{"formula": "monoclinic AgOs(PO4)2", "sg": "C2/m", "xc": "r2SCAN", "magnitude of the Os spin magnetic moment with spin-orbit coupling [Bohr magnetons]": 1.21}